First-principles data

At the GFN1-xTB (tight binding) level, WSeS [P-6m2] shows a unit cell volume (Z = 4) of 214.9 Å³.
At the r2SCAN+rVV10 level, MnPd2O6 (manganese palladium oxide) [P-31m] shows a unit cell volume of 98.56 Å³ and a number of formula units Z of 1.
At the GGA-PBEsol level, Al3NAs2 [P3m1] shows a unit cell volume of 109.7 Å³, a number of formula units Z of 1 and a volume per atom of 18.28 Å³.
At the SevenNet-0 (machine-learned potential) level, CoSi (cobalt silicide) [Fm-3m] shows a unit cell volume of 97.14 Å³, a number of atoms in the cell of 8 and a volume per atom of 12.14 Å³.